crystal; space group; method; result
chalcopyrite CuBTe2; -; r2SCAN+rVV10; cell volume V (Z = 4) 341.8 Å³
GaMn2B2; Cmmm, #65; PBEsol; unit cell volume (Z = 2) 89.43 Å³
wurtzite SiC; -; PBE+D3; "cell volume (4 atoms) 41.61 Å³; volume per atom 10.40 Å³"
Zn4Au3Pd; Pmma, #51; r2SCAN; volume of the conventional unit cell (16 atoms) 242.9 Å³
Sn5Si3; Cm, #8; HSE06; "unit cell volume 463.2 Å³; number of formula units Z 2"
Au3K3Sb2; R-3m, #166; PBE; volume of the conventional unit cell (hexagonal axes, Z = 3) 766.3 Å³
Ni15Fe4Ge; Cm, #8; r2SCAN; "conventional cell volume (Z = 4) 874.4 Å³; volume per atom 10.93 Å³"
BiSb3Se6; R3m, #160; PBE+D3(BJ); "conventional cell volume (hexagonal axes) 801.2 Å³; number of atoms in the cell 30"
PdGd4Sb4; R3m, #160; r2SCAN; "cell volume (hexagonal axes, Z = 3) 778.1 Å³; volume per atom 28.82 Å³"
AlIn7P6Sb2; Pm, #6; PET-OMat-S (machine-learned potential); "cell volume V 447.3 Å³; number of formula units Z 1; volume per atom 27.96 Å³"
MoPtCo; Cmmm; HISS+SOC; "unit cell volume (12 atoms) 164.8 Å³; volume per atom 13.73 Å³"
Zr2Hf2N3; C2/m, #12; r2SCAN+rVV10; "cell volume V (Z = 2) 188.2 Å³; volume per atom 13.44 Å³"
1T-ZrTe2; P-3m1, #164; LDA; cell volume V (3 atoms) 85.59 Å³
L11 AgPt; R-3m, #166; r2SCAN; "unit cell volume (hexagonal axes) 96.12 Å³; number of atoms in the cell 6; volume per atom 16.02 Å³"
RhNiThH; P-6m2, #187; r2SCAN; "volume of the conventional unit cell 60.64 Å³; number of atoms in the cell 4"
C; Fd-3m, #227; PET-OMAD-S (machine-learned potential); "unit cell volume 44.90 Å³; number of atoms in the cell 8"
HgAgS; C2/m, #12; r2SCAN; "volume of the conventional unit cell 290.5 Å³; number of formula units Z 4"
GaRh2BaAs; I4mm, #107; PBEsol; unit cell volume (10 atoms) 204.2 Å³
WNi2Al; P63/mmc; r2SCAN; "conventional cell volume 102.2 Å³; number of formula units Z 2"
ZnIrRh2MgY; P3m1, #156; r2SCAN; unit cell volume (Z = 1) 95.64 Å³
Ni3Na2O4; Immm, #71; MACE-MPA-0 (machine-learned potential); "unit cell volume (18 atoms) 207.6 Å³; volume per atom 11.53 Å³"
C11b Pd2Hf; -; PET-OMat-S (machine-learned potential); cell volume V (6 atoms) 102.9 Å³
SnNiTeO6; P-31c, #163; r2SCAN+U; "unit cell volume 206.5 Å³; number of atoms in the cell 18"
ZnSrGe; P-6m2, #187; optPBE-vdW; volume of the unit cell (Z = 1) 76.16 Å³